Computed values

Compound  Symmetry  Functional  Result
La2FeOsN5  #123  r2SCAN meta-GGA  crystal density 8.59 g/cc; energy of cohesion 5.66 eV per atom; electronic DOS g(E_F) 0.33 per eV per atom
CsRbAu2  #225  r2SCAN meta-GGA  volume per atom 36.9 Å³ per atom